First-principles data

crystal, space group, theory, result
GaYTl₂I₆, "R3, no. 146", r2SCAN+rVV10, average net Bader charge per Tl atom 0.63 e; average net Bader charge per Y atom 1.97 e; average net Bader charge per Ga atom 0.59 e; average net Bader charge per I atom -0.64 e
Al₁₂Ni₆Ba, "R3̄m, no. 166", DFT (r2SCAN), average net Bader charge per Ba atom 1.18 e; average net Bader charge per Ni atom -3.10 e; average net Bader charge per Al atom 1.45 e
Ca2Au2Pb, P4/mbm, DFT (r2SCAN), average net Bader charge per Ca atom 1.41 e; average net Bader charge per Au atom -1.18 e; average net Bader charge per Pb atom -0.46 e
Zn₄ZrSc, "F4̄3m, no. 216", DFT (r2SCAN), average net Bader charge per Sc atom 1.38 e; average net Bader charge per Zr atom 1.07 e; average net Bader charge per Zn atom -0.61 e